DFT results

Compound	Symmetry	Case	Functional	First-shell Bi bond distance (max.) [Å]	(001) out-of-plane strain [%]
BiAs$_{2}$InSe$_{2}$Te$_{4}$	Pm, No. 6	+3% equibiaxial strain in (001)	r2SCAN+rVV10	3.285	-3.449